When ScGa(BO3)2 (R-3) is calculated with r2SCAN, the energy above hull is 0.0 meV/atom, the cohesive energy is 6.44 eV/atom and the density is 4.16 g/cm³.